{"compound": "B2 ZnSm", "method": "DFT-r2SCAN", "net moment of the non-4f electrons [μB per formula unit]": 0.21, "magnetic polarization J with 4f moments omitted [T]": 0.050, "spin polarization P at E_F (%, excl. 4f moments)": 10}
{"compound": "Ru₃SmBa₄O₁₂", "space_group": "Cm", "method": "DFT-r2SCAN", "net moment of the non-4f electrons [μB per formula unit]": 0.00}